Computed values

[SevenNet-0 (machine-learned potential)] trigonal CdHg5S4Te2 (P3m1): volume of the unit cell = 359.5 Å³, number of formula units Z = 1
[MS-B86bl] scrutinyite-type SnO2: volume of the unit cell = 146.6 Å³, number of formula units Z = 4
[SevenNet-0 (machine-learned potential)] berlinite (AlPO4): unit cell volume = 248.0 Å³, number of atoms in the cell = 18, volume per atom = 13.78 Å³
[r2SCAN meta-GGA] skutterudite IrP3 (Im-3): unit cell volume = 520.3 Å³, number of formula units Z = 8
[DFT (PBE)] monoclinic CdSb4 (P21/c): unit cell volume (Z = 2) = 339.5 Å³
[PET-MAD-S 1.6 (machine-learned potential)] WMoN2 (Cm): unit cell volume = 323.6 Å³, number of atoms in the cell = 32
[PBE+D3(BJ)] tetragonal CuBr (I41/amd): cell volume V (Z = 8) = 381.0 Å³, volume per atom = 23.81 Å³
[r2SCAN meta-GGA] Y2PdO4 (Pbca): cell volume V (Z = 4) = 367.4 Å³
[r²SCAN+U] CsFeInF6 (C2): cell volume V = 354.2 Å³, number of atoms in the cell = 18, volume per atom = 19.68 Å³
[r²SCAN+rVV10] tetragonal Zn2GeTe4 (I-42m): unit cell volume (14 atoms) = 424.5 Å³, volume per atom = 30.32 Å³
[r2SCAN meta-GGA] monoclinic Zr4Pt13Au3 (C2/m): cell volume V (80 atoms) = 1315 Å³
[SevenNet-l3i5+D3(BJ) (machine-learned potential)] rhombohedral CdCN2 (R-3m): conventional cell volume (hexagonal axes, 12 atoms) = 160.7 Å³
[r2SCAN meta-GGA] orthorhombic Na3Sr2TaO6 (Fddd): unit cell volume (Z = 8) = 1363 Å³, volume per atom = 14.20 Å³
[r2SCAN meta-GGA] orthorhombic Ca15PoS14 (Immm): unit cell volume = 1427 Å³, number of atoms in the cell = 60
[r²SCAN+rVV10] tetragonal Ba4SnP4 (P42/nmc): unit cell volume = 590.6 Å³, number of formula units Z = 2
[SevenNet-0+D3(BJ) (machine-learned potential)] rhombohedral BiSbTe3 (R3m): cell volume V (hexagonal axes, Z = 3) = 486.6 Å³